CaSiN (P3̄m1, #164) by r2SCAN -> conventional cell volume (Z = 2) 102.7 Å³
PbGe₂SSeTe (I4mm, #107) by revTPSS -> unit cell volume 305.0 Å³, number of atoms in the cell 12
Na₃AsTe₃ (P2₁3, #198) by r²SCAN+rVV10 -> cell volume V 839.7 Å³, number of atoms in the cell 28
AlFe₈ (R3̄, #148) by r2SCAN -> volume of the conventional unit cell (hexagonal axes) 318.9 Å³, number of formula units Z 3
AgBaNaH₄ (P3m1, #156) by r2SCAN -> unit cell volume 217.4 Å³, number of formula units Z 2
LiNiP (P4/nmm) by PET-OMat-S (machine-learned potential) -> volume of the conventional unit cell (Z = 2) 80.75 Å³
FeLuSi (Pnma, #62) by PET-OMat-S (machine-learned potential) -> cell volume (Z = 4) 190.1 Å³
AlTiS3 (Cm) by r²SCAN+rVV10 -> volume of the conventional unit cell (160 atoms) 2901 Å³